First-principles data

Crystal; Space group; Method; Result
K₄NpPu₃O₁₂; C2/m; DFT (r2SCAN); "Np-projected spin moment magnitude from a calculation with spin-orbit coupling 0.88 μ_B; total spin mag. moment incl. SO coupling 8.53 μB per formula unit"
KPu2F11; Ibam; r2SCAN+U; Pu-projected spin moment magnitude from a calculation with spin-orbit coupling 2.49 μ_B